1. Sc3Ni3Zn8 [No. 71]: r²SCAN formation energy per atom -0.33 eV atom⁻¹
2. Ba4Ag3Ga [No. 25]: r²SCAN Drude plasma energy ħΩ_p 2.54 eV, r.m.s. Fermi speed 3.74 ×10⁵ m/s, resistivity–mean free path product (ρλ) 30.6 ×10⁻¹⁶ Ω m², lowest free-carrier plasma energy 1.33 eV, largest principal plasma frequency 3.01 eV, ρλ product along the best axis 22.3 ×10⁻¹⁶ Ω m²
3. SnP2Se6 [No. 146]: r2SCAN+rVV10 bulk modulus B0 22 GPa
4. BaGa2Ge2O8 [No. 14], N-on-O substitution, site 4e at 0.01 0.08 0.3: DD-RSH-CAM E(3+/2+) - E_VBM 2.74 eV, E_CBM - E(3+/2+) 5.07 eV, E(0/-) - E_VBM 5.26 eV, E_CBM - E(0/-) 2.55 eV
5. C15 NbCr2 [No. 227]: GGA-PBEsol optical reflectivity at a wavelength of 589 nm 66.24 %, refractive index at 589 nm 4.860, refractive index at 193 nm 0.895, extinction coefficient k at 193 nm 2.813
6. elemental manganese [No. 12]: r²SCAN resistivity–mean free path product along the worst axis 39.2 ×10⁻¹⁶ Ω m²
7. V5MoCr6 [Cmmm]: r2SCAN with spin–orbit coupling magnetocrystalline anisotropy K 0.012 MJ/m³, magnetocrystalline anisotropy (MCA) 0.0010 meV per magnetic atom, μ₀M_spin 0.25 T
8. K3Na2SnP3 [No. 64], Na vacancy, site 8d at 0.08 0 0: DD-RSH-CAM (remark: further charges may be stable) E(0/-) - E_VBM 0.65 eV, E_CBM - E(0/-) 1.62 eV